Calculated properties

| crystal | symmetry | system | method | remark | result | expt. |
|---|---|---|---|---|---|---|
| Ge1 I2 | P63mc | - | r²SCAN+rVV10 | - | conduction-band effective mass parallel to the ab plane 0.25 m_e; conduction-band effective mass along c 1.8 m_e | - |
| Ba2 Ga7 Mg1 | P-4m2 | - | r2SCAN | - | avg. Im ε_inter for λ from 800 to 2500 nm 32 | - |
| Cr1 O6 Sr2 Ta1 | I4/m | - | r2SCAN | not the ground state | effective mass of electrons 0.61 m_e | - |
| H1 Li3 O4 Te1 | P21/m | - | r²SCAN+rVV10 | - | ΔE_hull 0.0 meV/atom; atomisation energy per atom 4.11 eV/atom; density 3.48 g/cc; energy of formation including the spin-orbit interaction -1.756 eV/atom | - |
| alpha″-Cd3As2 | - | - | r²SCAN+rVV10 | - | heat of formation -0.2 eV/atom | Cd3As2 (I41/acd): formation enthalpy -38.1 kJ/mol |
| C8H6O4S2W | P-1 | - | r²SCAN+rVV10 | - | binding energy per atom relative to free atoms (SOC included) 5.17 eV/atom | - |
| Ba2 Cu1 Rh1 | R3m | - | r²SCAN+rVV10 | - | electric field gradient Vzz at Rh 6.37 ×10²¹ V/m²; η of the EFG at Rh 0.00; electric field gradient Vzz at Cu 5.57 ×10²¹ V/m²; η of the EFG at Cu 0.00; magnitude of CQ(Cu) 29.6 MHz; highest Cu NQR frequency 14.8 MHz | - |
| wolframite-type InTaO4 | - | uniaxially strained by -0.5% along [010] | r2SCAN | - | lowest optical phonon frequency at Γ (imaginary shown as negative) 108.6 cm^-1; mean clamped-ion dielectric constant 4.497; orientationally averaged refractive index in the long-wavelength limit 2.120 | - |
| B2 Co3 Zr1 | P6/mmm | - | r²SCAN+rVV10 | - | heat of formation -0.5 eV/atom | - |
| PbIn2S4 | Pnma | - | r2SCAN | - | splitting of the top two valence bands 0.00 eV | - |
| Cu4 Zn8 Zr1 | I4/mmm | - | r2SCAN | - | mean Bader atomic volume of zirconium 15.6 Å3; mean Bader atomic volume of copper 12.9 Å3; mean Bader atomic volume of zinc 13.9 Å3 | - |
| Ba(PF6)F | P-1 | interstitial Li, in the growth that favours it most | r²SCAN with HSE06 band edges | further charges may be stable | formation energy (charge +1, Fermi level at VBM) -3.76 eV | - |